With r²SCAN, we obtain for double perovskite ScNaCs2F6 a vibrational free energy at 50 K of 38 meV atom⁻¹, a vibrational free energy at 100 K of 34 meV atom⁻¹, a vibrational free energy at 200 K of 17 meV atom⁻¹, a vibrational free energy at 298 K of -11 meV atom⁻¹, a vibrational free energy at 600 K of -137 meV atom⁻¹ and a vibrational free energy at 1000 K of -362 meV atom⁻¹.
With r²SCAN+U, we obtain for Ca2MnTaO6 in P21/m a vibrational free energy at 50 K of 63 meV atom⁻¹, a vibrational free energy at 100 K of 62 meV atom⁻¹, a vibrational free energy at 200 K of 53 meV atom⁻¹, a vibrational free energy at 298 K of 36 meV atom⁻¹, a vibrational free energy at 600 K of -51 meV atom⁻¹ and a vibrational free energy at 1000 K of -223 meV atom⁻¹.
With r²SCAN+rVV10, we obtain for monoclinic Ba6Te3SeS2 in No. 12 a vibrational free energy at 50 K of 17 meV atom⁻¹, a vibrational free energy at 100 K of 10 meV atom⁻¹, a vibrational free energy at 200 K of -20 meV atom⁻¹, a vibrational free energy at 298 K of -62 meV atom⁻¹, a vibrational free energy at 600 K of -235 meV atom⁻¹ and a vibrational free energy at 1000 K of -524 meV atom⁻¹.
With r²SCAN, we obtain for tetragonal Ca2SrF6 in No. 139 a vibrational free energy at 50 K of 45 meV atom⁻¹, a vibrational free energy at 100 K of 43 meV atom⁻¹, a vibrational free energy at 200 K of 32 meV atom⁻¹, a vibrational free energy at 298 K of 11 meV atom⁻¹, a vibrational free energy at 600 K of -93 meV atom⁻¹ and a vibrational free energy at 1000 K of -290 meV atom⁻¹.
Calculations on Heusler SnMnNi2 with r²SCAN yield a vibrational free energy at 50 K of 28 meV atom⁻¹, a vibrational free energy at 100 K of 24 meV atom⁻¹, a vibrational free energy at 200 K of 4 meV atom⁻¹, a vibrational free energy at 298 K of -27 meV atom⁻¹, a vibrational free energy at 600 K of -165 meV atom⁻¹ and a vibrational free energy at 1000 K of -409 meV atom⁻¹.
With r²SCAN, we obtain for monoclinic KH4C2PO6 in No. 4 a vibrational free energy at 50 K of 161 meV atom⁻¹, a vibrational free energy at 100 K of 159 meV atom⁻¹, a vibrational free energy at 200 K of 151 meV atom⁻¹, a vibrational free energy at 298 K of 138 meV atom⁻¹, a vibrational free energy at 600 K of 75 meV atom⁻¹ and a vibrational free energy at 1000 K of -50 meV atom⁻¹.
Calculations on β-MoO3 in No. 14 with r²SCAN yield a vibrational free energy at 50 K of 76 meV atom⁻¹, a vibrational free energy at 100 K of 74 meV atom⁻¹, a vibrational free energy at 200 K of 65 meV atom⁻¹, a vibrational free energy at 298 K of 50 meV atom⁻¹, a vibrational free energy at 600 K of -33 meV atom⁻¹ and a vibrational free energy at 1000 K of -197 meV atom⁻¹.
Calculations on monoclinic PdBr2 in No. 15 with r²SCAN+rVV10 yield a vibrational free energy at 50 K of 23 meV atom⁻¹, a vibrational free energy at 100 K of 16 meV atom⁻¹, a vibrational free energy at 200 K of -10 meV atom⁻¹, a vibrational free energy at 298 K of -48 meV atom⁻¹, a vibrational free energy at 600 K of -209 meV atom⁻¹ and a vibrational free energy at 1000 K of -481 meV atom⁻¹.
With r²SCAN+U, we obtain for rhombohedral SnZrMn2O6 in No. 146 a vibrational free energy at 50 K of 61 meV atom⁻¹, a vibrational free energy at 100 K of 60 meV atom⁻¹, a vibrational free energy at 200 K of 51 meV atom⁻¹, a vibrational free energy at 298 K of 34 meV atom⁻¹, a vibrational free energy at 600 K of -56 meV atom⁻¹ and a vibrational free energy at 1000 K of -230 meV atom⁻¹.
Calculations on Eu2(CN2)Cl2 in C2/m with r²SCAN yield a vibrational free energy at 50 K of 64 meV atom⁻¹, a vibrational free energy at 100 K of 61 meV atom⁻¹, a vibrational free energy at 200 K of 43 meV atom⁻¹, a vibrational free energy at 298 K of 17 meV atom⁻¹, a vibrational free energy at 600 K of -101 meV atom⁻¹ and a vibrational free energy at 1000 K of -311 meV atom⁻¹.
Calculations on U2(C2O4)F6·2H2O in C2/c with r²SCAN+U yield a vibrational free energy at 50 K of 125 meV atom⁻¹, a vibrational free energy at 100 K of 123 meV atom⁻¹, a vibrational free energy at 200 K of 114 meV atom⁻¹, a vibrational free energy at 298 K of 98 meV atom⁻¹, a vibrational free energy at 600 K of 19 meV atom⁻¹ and a vibrational free energy at 1000 K of -134 meV atom⁻¹.
Calculations on α-Ga with r²SCAN yield a vibrational free energy at 50 K of 24 meV atom⁻¹, a vibrational free energy at 100 K of 18 meV atom⁻¹, a vibrational free energy at 200 K of -6 meV atom⁻¹, a vibrational free energy at 298 K of -42 meV atom⁻¹, a vibrational free energy at 600 K of -196 meV atom⁻¹ and a vibrational free energy at 1000 K of -459 meV atom⁻¹.